Calculated properties

| Formula | Symmetry | Functional | Result |
|---|---|---|---|
| titanium dioxide | P6_3/mmc | GFN1-xTB (tight binding) | cell volume (Z = 4) 254.3 Å³; volume per atom 21.19 Å³ |
| uranium diboride | P6/mmm | BEEF-vdW | cell volume 33.30 Å³; number of atoms in the cell 3 |
| Zn8Se5STe2 | F222 | DFT-PBEsol | cell volume (64 atoms) 1230 Å³; volume per atom 19.22 Å³ |
| zirconia | P-3m1 | r2SCAN+D4 | cell volume (3 atoms) 42.99 Å³ |